Simulation summary

tetragonal MgRu2Si2 (I4/mmm) by r2SCAN -> bulk modulus 159 GPa
cubic Hf3MoN4 (Pm-3m) by r2SCAN -> bulk modulus 278 GPa